Computed values

Au3SnSb2 (I4/mmm) by PET-OMat-S (machine-learned potential) => unit cell volume (12 atoms) 289.0 Å³